At the r2SCAN level, tetragonal Ti3Mo2Zn (space group P4/mmm) shows a volume of the conventional unit cell of 94.44 Å³, a number of formula units Z of 1 and a volume per atom of 15.74 Å³.
At the PBE+D3 level, rhombohedral Hg4ZnS5 (space group R3m) shows a volume of the unit cell (hexagonal axes) of 740.8 Å³, a number of formula units Z of 3 and a volume per atom of 24.69 Å³.
At the PBEsol level, tetragonal Sc2CH2 (space group I-4m2) shows a volume of the conventional unit cell (Z = 2) of 167.3 Å³.
At the optB88-vdW level, monoclinic InSe shows a cell volume (8 atoms) of 223.2 Å³ and a volume per atom of 27.90 Å³.
According to PET-OMat-S (machine-learned potential), cubic MoCrTe6 (space group Fm-3m) has a unit-cell volume of 1224 Å³, a number of atoms in the cell of 32 and a volume per atom of 38.25 Å³.
According to PET-OMat-S (machine-learned potential), rhombohedral TiSi4C5 (space group R3m) has a unit-cell volume (hexagonal axes) of 331.4 Å³ and a number of formula units Z of 3.
At the r2SCAN level, orthorhombic LiCdZn (space group Pnma) shows a cell volume V of 201.0 Å³ and a number of atoms in the cell of 12.
According to PET-MAD-S 1.6 (machine-learned potential), tetragonal ZrGe3O8 (space group P-4m2) has a volume of the unit cell of 136.3 Å³ and a number of atoms in the cell of 12.
According to r2SCAN+rVV10, monoclinic Ag2WBr6 (space group C2/m) has a cell volume of 493.0 Å³ and a number of formula units Z of 2.
According to PBEsol, CoPtNi2 (space group C2/m) has a unit cell volume of 94.02 Å³ and a number of atoms in the cell of 8.
According to EAM (force field), trigonal Co2Pd (space group P-3m1) has a conventional cell volume of 37.85 Å³, a number of formula units Z of 1 and a volume per atom of 12.62 Å³.
According to r2SCAN+rVV10, tetragonal HgBe3Te4 (space group I-42m) has a unit cell volume of 402.2 Å³ and a number of atoms in the cell of 16.
According to PBEsol, CsCl-type ZrOs has a unit-cell volume (Z = 1) of 34.26 Å³ and a volume per atom of 17.13 Å³.
At the SevenNet-0 (machine-learned potential) level, cubic Tl2TeCl6 (space group Fm-3m) shows a unit-cell volume (36 atoms) of 1121 Å³.
At the r2SCAN level, rhombohedral BeAl2O4 (space group R-3) shows a unit cell volume (hexagonal axes, 126 atoms) of 1293 Å³.
At the PBEsol level, triclinic Rb2AlGaSe3S (space group P1) shows a volume of the unit cell of 241.8 Å³ and a number of atoms in the cell of 8.
At the r2SCAN level, cubic Tb3AlC (space group Pm-3m) shows a conventional cell volume of 117.9 Å³ and a number of atoms in the cell of 5.
According to PBEsol, tetragonal ZrPt5Ag2 (space group I4/mmm) has a unit-cell volume (16 atoms) of 254.1 Å³ and a volume per atom of 15.88 Å³.
At the r2SCAN level, tetragonal Ti4CoCu3 (space group I4mm) shows a cell volume V of 221.4 Å³ and a number of atoms in the cell of 16.
According to PET-OMat-S (machine-learned potential), monoclinic PbGe2 (space group Cm) has a volume of the unit cell of 360.2 Å³ and a number of formula units Z of 4.
According to PBEsol+D3, tetragonal In4As2PSb (space group I-4) has a unit cell volume of 451.5 Å³, a number of formula units Z of 2 and a volume per atom of 28.22 Å³.
At the PBEsol level, tetragonal Ca4ZnO5 (space group I4) shows a unit cell volume of 256.5 Å³ and a number of atoms in the cell of 20.
According to PBEsol, wurtzite AlN (space group P63mc) has a volume of the conventional unit cell (4 atoms) of 41.92 Å³ and a volume per atom of 10.48 Å³.
According to BEEF-vdW, AuCuIn2Sb4 (space group P3m1) has a unit cell volume of 214.7 Å³ and a number of atoms in the cell of 8.
At the rev-vdW-DF2 level, monoclinic Hf4SnS10 (space group C2/m) shows a volume of the unit cell (30 atoms) of 669.3 Å³.
According to PET-OMat-S (machine-learned potential), orthorhombic TiPdAlAs (space group Pmn21) has a unit cell volume of 137.2 Å³ and a number of atoms in the cell of 8.
At the r2SCAN+rVV10 level, triclinic C19H14F2O5 (space group P-1) shows a volume of the unit cell (80 atoms) of 757.6 Å³.
At the r2SCAN level, triclinic Na7Re2N7 (space group P-1) shows a cell volume (16 atoms) of 284.0 Å³.
At the r2SCAN+rVV10 level, trigonal K6Hf2TiTe6Cl3 (space group P-31m) shows a cell volume of 546.8 Å³ and a number of formula units Z of 1.
At the r2SCAN+rVV10 level, Sc4C3 (space group R-3m) shows a cell volume (hexagonal axes) of 302.2 Å³, a number of formula units Z of 3 and a volume per atom of 14.39 Å³.
At the r2SCAN level, triclinic Pd2Cu13 (space group P-1) shows a conventional cell volume (15 atoms) of 179.4 Å³ and a volume per atom of 11.96 Å³.
At the AM05 level, trigonal Mg2ZnTe3 (space group P-3m1) shows a conventional cell volume of 150.0 Å³ and a number of formula units Z of 1.